formula & space group & theory & result \\
\hline
LaPd2Sb2 & I4/mmm & r2SCAN & bare plasma frequency ω$_{pl}$ 4.08 eV; v$_{F}$,rms 6.79 ×10⁵ m/s; electrical resistivity times electron MFP 20.8 ×10⁻¹⁶ Ω m²; minimum plasma frequency 3.92 eV; maximum plasma frequency 4.39 eV; product of bulk resistivity and mean free path (ρ$_{0λ}$) along the optimal axis 16.7 ×10⁻¹⁶ Ω m² \\
Ho-Tl compound Ho$_{5}$Tl$_{3}$ & P6$_{3}$/mcm & r2SCAN & bare plasma frequency ω$_{pl}$ 1.79 eV; v$_{F}$,rms 1.87 ×10⁵ m/s; electrical resistivity times electron MFP 33.0 ×10⁻¹⁶ Ω m²; minimum plasma frequency 1.68 eV; maximum plasma frequency 1.98 eV; product of bulk resistivity and mean free path (ρ$_{0λ}$) along the optimal axis 27.3 ×10⁻¹⁶ Ω m² \\
scandium zirconium ruthenium silicide (Sc$_{2}$ZrRu$_{3}$Si$_{3}$) & Amm2 & r2SCAN & bare plasma frequency ω$_{pl}$ 3.17 eV; v$_{F}$,rms 4.74 ×10⁵ m/s; electrical resistivity times electron MFP 24.1 ×10⁻¹⁶ Ω m²; minimum plasma frequency 1.46 eV; maximum plasma frequency 5.04 eV; product of bulk resistivity and mean free path (ρ$_{0λ}$) along the optimal axis 9.89 ×10⁻¹⁶ Ω m² \\
Ni-Au-Zn compound NiAuZn & I4mm & r2SCAN & bare plasma frequency ω$_{pl}$ 6.45 eV; v$_{F}$,rms 7.92 ×10⁵ m/s; electrical resistivity times electron MFP 9.84 ×10⁻¹⁶ Ω m²; minimum plasma frequency 6.10 eV; maximum plasma frequency 7.09 eV; product of bulk resistivity and mean free path (ρ$_{0λ}$) along the optimal axis 8.83 ×10⁻¹⁶ Ω m² \\
silver gallium telluride (Ag$_{2}$GaTe$_{3}$) & Cc & r2SCAN+rVV10 & bare plasma frequency ω$_{pl}$ 2.43 eV; v$_{F}$,rms 3.80 ×10⁵ m/s; electrical resistivity times electron MFP 34.3 ×10⁻¹⁶ Ω m²; minimum plasma frequency 2.08 eV; maximum plasma frequency 2.79 eV; product of bulk resistivity and mean free path (ρ$_{0λ}$) along the optimal axis 25.2 ×10⁻¹⁶ Ω m² \\
AsTeO$_{5}$ & C2/c & r2SCAN & bare plasma frequency ω$_{pl}$ 1.48 eV; v$_{F}$,rms 4.51 ×10⁵ m/s; electrical resistivity times electron MFP 107 ×10⁻¹⁶ Ω m²; minimum plasma frequency 0.64 eV; maximum plasma frequency 2.33 eV; product of bulk resistivity and mean free path (ρ$_{0λ}$) along the optimal axis 45.6 ×10⁻¹⁶ Ω m² \\
La-Fe-In compound LaFeIn$_{2}$ & Cmcm & r2SCAN & bare plasma frequency ω$_{pl}$ 2.10 eV; v$_{F}$,rms 2.89 ×10⁵ m/s; electrical resistivity times electron MFP 35.3 ×10⁻¹⁶ Ω m²; minimum plasma frequency 1.31 eV; maximum plasma frequency 2.57 eV; product of bulk resistivity and mean free path (ρ$_{0λ}$) along the optimal axis 25.1 ×10⁻¹⁶ Ω m² \\
V2CoPt2 & C2/m & r2SCAN & bare plasma frequency ω$_{pl}$ 2.53 eV; v$_{F}$,rms 2.18 ×10⁵ m/s; electrical resistivity times electron MFP 19.3 ×10⁻¹⁶ Ω m²; minimum plasma frequency 2.29 eV; maximum plasma frequency 2.76 eV; product of bulk resistivity and mean free path (ρ$_{0λ}$) along the optimal axis 16.5 ×10⁻¹⁶ Ω m² \\
La-Sc-Fe compound LaSc$_{2}$Fe$_{9}$ & R$\bar{3}$m & r2SCAN & bare plasma frequency ω$_{pl}$ 3.20 eV; v$_{F}$,rms 3.09 ×10⁵ m/s; electrical resistivity times electron MFP 17.1 ×10⁻¹⁶ Ω m²; minimum plasma frequency 2.68 eV; maximum plasma frequency 3.43 eV; product of bulk resistivity and mean free path (ρ$_{0λ}$) along the optimal axis 13.9 ×10⁻¹⁶ Ω m² \\
Cu-Ga compound CuGa & Pnma & r2SCAN & bare plasma frequency ω$_{pl}$ 6.37 eV; v$_{F}$,rms 9.99 ×10⁵ m/s; electrical resistivity times electron MFP 12.8 ×10⁻¹⁶ Ω m²; minimum plasma frequency 5.54 eV; maximum plasma frequency 7.07 eV; product of bulk resistivity and mean free path (ρ$_{0λ}$) along the optimal axis 11.0 ×10⁻¹⁶ Ω m² \\
Y4N3 & R-3m & r2SCAN+rVV10 & bare plasma frequency ω$_{pl}$ 2.82 eV; v$_{F}$,rms 4.93 ×10⁵ m/s; electrical resistivity times electron MFP 31.0 ×10⁻¹⁶ Ω m²; minimum plasma frequency 1.31 eV; maximum plasma frequency 3.33 eV; product of bulk resistivity and mean free path (ρ$_{0λ}$) along the optimal axis 22.3 ×10⁻¹⁶ Ω m² \\
calcium yttrium magnesium selenide (Ca$_{2}$YMgSe$_{4}$) & P2/m & r2SCAN & bare plasma frequency ω$_{pl}$ 3.33 eV; v$_{F}$,rms 6.31 ×10⁵ m/s; electrical resistivity times electron MFP 28.7 ×10⁻¹⁶ Ω m²; minimum plasma frequency 2.97 eV; maximum plasma frequency 3.73 eV; product of bulk resistivity and mean free path (ρ$_{0λ}$) along the optimal axis 24.7 ×10⁻¹⁶ Ω m² \\
La2Pd4As3P & P-4m2 & r2SCAN & bare plasma frequency ω$_{pl}$ 3.78 eV; v$_{F}$,rms 5.99 ×10⁵ m/s; electrical resistivity times electron MFP 21.3 ×10⁻¹⁶ Ω m²; minimum plasma frequency 2.55 eV; maximum plasma frequency 4.27 eV; product of bulk resistivity and mean free path (ρ$_{0λ}$) along the optimal axis 16.5 ×10⁻¹⁶ Ω m² \\
VMn3Ir12 & P4/mmm & r2SCAN & bare plasma frequency ω$_{pl}$ 4.84 eV; v$_{F}$,rms 3.89 ×10⁵ m/s; electrical resistivity times electron MFP 9.06 ×10⁻¹⁶ Ω m²; minimum plasma frequency 3.79 eV; maximum plasma frequency 5.28 eV; product of bulk resistivity and mean free path (ρ$_{0λ}$) along the optimal axis 7.75 ×10⁻¹⁶ Ω m² \\
Ba-Zn-Al compound Ba$_{2}$ZnAl$_{7}$ & P$\bar{4}$m2 & r2SCAN & bare plasma frequency ω$_{pl}$ 3.53 eV; v$_{F}$,rms 6.56 ×10⁵ m/s; electrical resistivity times electron MFP 28.6 ×10⁻¹⁶ Ω m²; minimum plasma frequency 1.79 eV; maximum plasma frequency 4.14 eV; product of bulk resistivity and mean free path (ρ$_{0λ}$) along the optimal axis 21.8 ×10⁻¹⁶ Ω m² \\
Ce-Ag-Pb compound CeAgPb & P6$_{3}$mc & r2SCAN & bare plasma frequency ω$_{pl}$ 0.49 eV; v$_{F}$,rms 2.49 ×10⁵ m/s; electrical resistivity times electron MFP 557 ×10⁻¹⁶ Ω m²; minimum plasma frequency 0.37 eV; maximum plasma frequency 0.54 eV; product of bulk resistivity and mean free path (ρ$_{0λ}$) along the optimal axis 485 ×10⁻¹⁶ Ω m² \\
Hf-Ir-Pd-Zn compound HfIrPdZn & I$\bar{4}$m2 & r2SCAN & bare plasma frequency ω$_{pl}$ 5.11 eV; v$_{F}$,rms 7.64 ×10⁵ m/s; electrical resistivity times electron MFP 14.6 ×10⁻¹⁶ Ω m²; minimum plasma frequency 2.68 eV; maximum plasma frequency 8.00 eV; product of bulk resistivity and mean free path (ρ$_{0λ}$) along the optimal axis 6.11 ×10⁻¹⁶ Ω m² \\
Fe$_{6}$Ge$_{2}$C & P4/mmm & r2SCAN & bare plasma frequency ω$_{pl}$ 2.78 eV; v$_{F}$,rms 2.77 ×10⁵ m/s; electrical resistivity times electron MFP 18.9 ×10⁻¹⁶ Ω m²; minimum plasma frequency 1.98 eV; maximum plasma frequency 3.10 eV; product of bulk resistivity and mean free path (ρ$_{0λ}$) along the optimal axis 15.3 ×10⁻¹⁶ Ω m² \\
Sr-Pt-In compound SrPt$_{4}$In & F$\bar{4}$3m & r2SCAN & bare plasma frequency ω$_{pl}$ 3.80 eV; v$_{F}$,rms 5.75 ×10⁵ m/s; electrical resistivity times electron MFP 20.3 ×10⁻¹⁶ Ω m² \\
Rh3Zn2Si & Cmmm & r2SCAN & bare plasma frequency ω$_{pl}$ 4.94 eV; v$_{F}$,rms 7.37 ×10⁵ m/s; electrical resistivity times electron MFP 16.7 ×10⁻¹⁶ Ω m²; minimum plasma frequency 4.76 eV; maximum plasma frequency 5.10 eV; product of bulk resistivity and mean free path (ρ$_{0λ}$) along the optimal axis 15.8 ×10⁻¹⁶ Ω m² \\
Sc₄InSiC₂ & P-6m2, #187 & r2SCAN & bare plasma frequency ω$_{pl}$ 4.36 eV; v$_{F}$,rms 6.11 ×10⁵ m/s; electrical resistivity times electron MFP 20.7 ×10⁻¹⁶ Ω m²; minimum plasma frequency 0.28 eV; maximum plasma frequency 5.33 eV; product of bulk resistivity and mean free path (ρ$_{0λ}$) along the optimal axis 13.8 ×10⁻¹⁶ Ω m² \\
rubidium arsenide (Rb$_{3}$As$_{2}$) & C2/c & r2SCAN+rVV10 & bare plasma frequency ω$_{pl}$ 0.79 eV; v$_{F}$,rms 1.09 ×10⁵ m/s; electrical resistivity times electron MFP 95.7 ×10⁻¹⁶ Ω m²; minimum plasma frequency 0.66 eV; maximum plasma frequency 0.99 eV; product of bulk resistivity and mean free path (ρ$_{0λ}$) along the optimal axis 67.6 ×10⁻¹⁶ Ω m² \\
manganese tantalum selenide (MnTa$_{2}$Se$_{5}$) & Cmcm & r2SCAN+rVV10 & bare plasma frequency ω$_{pl}$ 1.90 eV; v$_{F}$,rms 3.46 ×10⁵ m/s; electrical resistivity times electron MFP 52.3 ×10⁻¹⁶ Ω m²; minimum plasma frequency 0.59 eV; maximum plasma frequency 2.68 eV; product of bulk resistivity and mean free path (ρ$_{0λ}$) along the optimal axis 28.3 ×10⁻¹⁶ Ω m² \\
cerium nickel boride (CeNi$_{5}$B$_{2}$) & Immm & r2SCAN & bare plasma frequency ω$_{pl}$ 3.12 eV; v$_{F}$,rms 2.81 ×10⁵ m/s; electrical resistivity times electron MFP 14.8 ×10⁻¹⁶ Ω m²; minimum plasma frequency 2.35 eV; maximum plasma frequency 3.59 eV; product of bulk resistivity and mean free path (ρ$_{0λ}$) along the optimal axis 11.3 ×10⁻¹⁶ Ω m² \\
Ca-Cu-Zn-Sn compound Ca$_{2}$Cu$_{3}$ZnSn$_{4}$ & P$\bar{4}$m2 & r2SCAN & bare plasma frequency ω$_{pl}$ 5.01 eV; v$_{F}$,rms 8.01 ×10⁵ m/s; electrical resistivity times electron MFP 16.3 ×10⁻¹⁶ Ω m²; minimum plasma frequency 3.94 eV; maximum plasma frequency 5.47 eV; product of bulk resistivity and mean free path (ρ$_{0λ}$) along the optimal axis 13.8 ×10⁻¹⁶ Ω m² \\
YbCd3O4 & Cmmm & r2SCAN & bare plasma frequency ω$_{pl}$ 2.34 eV; v$_{F}$,rms 2.05 ×10⁵ m/s; electrical resistivity times electron MFP 45.0 ×10⁻¹⁶ Ω m²; minimum plasma frequency 2.18 eV; maximum plasma frequency 2.42 eV; product of bulk resistivity and mean free path (ρ$_{0λ}$) along the optimal axis 40.8 ×10⁻¹⁶ Ω m² \\
lanthanum cerium actinium nitride (La$_{2}$Ce$_{3}$AcN$_{6}$) & C2/m & r2SCAN & bare plasma frequency ω$_{pl}$ 2.18 eV; v$_{F}$,rms 2.34 ×10⁵ m/s; electrical resistivity times electron MFP 30.1 ×10⁻¹⁶ Ω m²; minimum plasma frequency 1.77 eV; maximum plasma frequency 2.51 eV; product of bulk resistivity and mean free path (ρ$_{0λ}$) along the optimal axis 23.6 ×10⁻¹⁶ Ω m² \\
lanthanum rhodium antimonide (LaRhSb) & P6$_{3}$/mmc & r2SCAN+rVV10 & bare plasma frequency ω$_{pl}$ 4.01 eV; v$_{F}$,rms 3.62 ×10⁵ m/s; electrical resistivity times electron MFP 12.8 ×10⁻¹⁶ Ω m²; minimum plasma frequency 3.29 eV; maximum plasma frequency 4.32 eV; product of bulk resistivity and mean free path (ρ$_{0λ}$) along the optimal axis 12.6 ×10⁻¹⁶ Ω m² \\
La-Ag-Ga compound La$_{8}$AgGa$_{2}$ & C2/m & r2SCAN & bare plasma frequency ω$_{pl}$ 2.18 eV; v$_{F}$,rms 2.53 ×10⁵ m/s; electrical resistivity times electron MFP 28.1 ×10⁻¹⁶ Ω m²; minimum plasma frequency 1.82 eV; maximum plasma frequency 2.37 eV; product of bulk resistivity and mean free path (ρ$_{0λ}$) along the optimal axis 24.6 ×10⁻¹⁶ Ω m² \\
Mo$_{2}$SbS$_{2}$ & P2$_{1}$/m & r2SCAN & bare plasma frequency ω$_{pl}$ 2.67 eV; v$_{F}$,rms 3.73 ×10⁵ m/s; electrical resistivity times electron MFP 28.1 ×10⁻¹⁶ Ω m²; minimum plasma frequency 1.28 eV; maximum plasma frequency 4.02 eV; product of bulk resistivity and mean free path (ρ$_{0λ}$) along the optimal axis 13.4 ×10⁻¹⁶ Ω m² \\
NbRhPt4 & Cmmm & r2SCAN & bare plasma frequency ω$_{pl}$ 4.60 eV; v$_{F}$,rms 3.85 ×10⁵ m/s; electrical resistivity times electron MFP 10.2 ×10⁻¹⁶ Ω m²; minimum plasma frequency 3.58 eV; maximum plasma frequency 5.04 eV; product of bulk resistivity and mean free path (ρ$_{0λ}$) along the optimal axis 8.61 ×10⁻¹⁶ Ω m² \\
Y-Sc-Au compound Y$_{2}$ScAu$_{6}$ & C2/m & r2SCAN & bare plasma frequency ω$_{pl}$ 3.50 eV; v$_{F}$,rms 4.26 ×10⁵ m/s; electrical resistivity times electron MFP 19.2 ×10⁻¹⁶ Ω m²; minimum plasma frequency 3.25 eV; maximum plasma frequency 3.88 eV; product of bulk resistivity and mean free path (ρ$_{0λ}$) along the optimal axis 17.6 ×10⁻¹⁶ Ω m² \\